Calculated properties

Calculations on TlCoBr3 in R-3c with r2SCAN+rVV10 fit to orders yield a width of the magnon spectrum from mapping the energies of magnetic orders onto a spin model of 83 meV, a θCW (fit to energies of magnetic configurations) of -607 K and a magnon velocity from energy mapping of 37.6 km s⁻¹. Calculations on Cl4 Cr1 K2 in Cmce with r2SCAN+U+rVV10 fit to orders yield a width of the magnon spectrum from mapping the energies of magnetic orders onto a spin model of 97 meV and a θCW (fit to energies of magnetic configurations) of 376 K. With r2SCAN+U fit to orders, we obtain for Mn1 O3 Sm1 in Pnma a width of the magnon spectrum from mapping the energies of magnetic orders onto a spin model of 56 meV, a θCW (fit to energies of magnetic configurations) of 209 K and a Dsw (energy-mapping method) of 49 meV Å². As measured, it has a Curie-Weiss temperature of -15 K (approximate, linear region near 70 K only).